[r2SCAN] rhombohedral O6RhSmSr3 (R-3c, rhombohedral): mean Bader atomic volume of strontium = 16.3 Å^3, mean Bader atomic volume of samarium = 15.9 Å^3, mean Bader atomic volume of rhodium = 11.6 Å^3, mean Bader atomic volume of oxygen = 13.8 Å^3